Calculated properties

Calculations on Sc4InSbN2 (space group P-6m2, hexagonal) with r²SCAN yield an absorption cross section per particle volume (C_abs/V) for a small sphere immersed in water, 400 to 700 nm of 23 μm²/μm³ and an absorption cross section per particle volume (C_abs/V) for a small sphere immersed in water, 700 to 1350 nm of 4.5 μm²/μm³. With r²SCAN, we obtain for CaGa5 (space group I4/mmm) an absorption cross section per particle volume (C_abs/V) for a small sphere immersed in water, 400 to 700 nm of 9.7 μm²/μm³ and an absorption cross section per particle volume (C_abs/V) for a small sphere immersed in water, 700 to 1350 nm of 3.9 μm²/μm³. Calculations on TiNb2Ga (space group P4/mmm) with r²SCAN yield an absorption cross section per particle volume (C_abs/V) for a small sphere immersed in water, 400 to 700 nm of 11 μm²/μm³ and an absorption cross section per particle volume (C_abs/V) for a small sphere immersed in water, 700 to 1350 nm of 4.0 μm²/μm³. Calculations on Ag4ZnIn (space group C2/m, monoclinic) with r²SCAN yield an absorption cross section per particle volume (C_abs/V) for a small sphere immersed in water, 400 to 700 nm of 18 μm²/μm³ and an absorption cross section per particle volume (C_abs/V) for a small sphere immersed in water, 700 to 1350 nm of 2.1 μm²/μm³. With r²SCAN, we obtain for Ni2PdPt (space group P4/mmm, tetragonal) an absorption cross section per particle volume (C_abs/V) for a small sphere immersed in water, 400 to 700 nm of 15 μm²/μm³ and an absorption cross section per particle volume (C_abs/V) for a small sphere immersed in water, 700 to 1350 nm of 3.0 μm²/μm³. Calculations on LaY2P3 (space group Immm, orthorhombic) with r²SCAN yield an absorption cross section per particle volume (C_abs/V) for a small sphere immersed in water, 400 to 700 nm of 11 μm²/μm³ and an absorption cross section per particle volume (C_abs/V) for a small sphere immersed in water, 700 to 1350 nm of 4.2 μm²/μm³. With r²SCAN, we obtain for GdAu (space group Cmcm) an absorption cross section per particle volume (C_abs/V) for a small sphere immersed in water, 400 to 700 nm of 30 μm²/μm³ and an absorption cross section per particle volume (C_abs/V) for a small sphere immersed in water, 700 to 1350 nm of 5.5 μm²/μm³. With r²SCAN+rVV10, we obtain for Y4PdTeSe2 (space group P2/m, monoclinic) an absorption cross section per particle volume (C_abs/V) for a small sphere immersed in water, 400 to 700 nm of 21 μm²/μm³ and an absorption cross section per particle volume (C_abs/V) for a small sphere immersed in water, 700 to 1350 nm of 13 μm²/μm³. Calculations on TiPt2Cu2 (space group C2/m) with r²SCAN yield an absorption cross section per particle volume (C_abs/V) for a small sphere immersed in water, 400 to 700 nm of 10 μm²/μm³ and an absorption cross section per particle volume (C_abs/V) for a small sphere immersed in water, 700 to 1350 nm of 3.8 μm²/μm³. With r²SCAN+rVV10, we obtain for Rb2UPuSe6 (space group Fm-3m, cubic) an absorption cross section per particle volume (C_abs/V) for a small sphere immersed in water, 400 to 700 nm of 13 μm²/μm³ and an absorption cross section per particle volume (C_abs/V) for a small sphere immersed in water, 700 to 1350 nm of 7.2 μm²/μm³. With r²SCAN, we obtain for TaCoRhCu (space group Pmmm, orthorhombic) an absorption cross section per particle volume (C_abs/V) for a small sphere immersed in water, 400 to 700 nm of 7.3 μm²/μm³ and an absorption cross section per particle volume (C_abs/V) for a small sphere immersed in water, 700 to 1350 nm of 2.2 μm²/μm³. Calculations on MoCr3N (space group Pm-3m) with r²SCAN yield an absorption cross section per particle volume (C_abs/V) for a small sphere immersed in water, 400 to 700 nm of 11 μm²/μm³ and an absorption cross section per particle volume (C_abs/V) for a small sphere immersed in water, 700 to 1350 nm of 3.2 μm²/μm³. With r²SCAN, we obtain for NiIr (space group P4/mmm) an absorption cross section per particle volume (C_abs/V) for a small sphere immersed in water, 400 to 700 nm of 8.8 μm²/μm³ and an absorption cross section per particle volume (C_abs/V) for a small sphere immersed in water, 700 to 1350 nm of 1.7 μm²/μm³. With r²SCAN, we obtain for Ca3Mg11 (space group Immm, orthorhombic) an absorption cross section per particle volume (C_abs/V) for a small sphere immersed in water, 400 to 700 nm of 18 μm²/μm³ and an absorption cross section per particle volume (C_abs/V) for a small sphere immersed in water, 700 to 1350 nm of 2.8 μm²/μm³. With r²SCAN, we obtain for Ca2Ir2ZnGe3 (space group Cm) an absorption cross section per particle volume (C_abs/V) for a small sphere immersed in water, 400 to 700 nm of 21 μm²/μm³ and an absorption cross section per particle volume (C_abs/V) for a small sphere immersed in water, 700 to 1350 nm of 5.7 μm²/μm³. With r²SCAN, we obtain for NaPd6InO8 (space group Pm-3, cubic) an absorption cross section per particle volume (C_abs/V) for a small sphere immersed in water, 400 to 700 nm of 15 μm²/μm³ and an absorption cross section per particle volume (C_abs/V) for a small sphere immersed in water, 700 to 1350 nm of 5.0 μm²/μm³.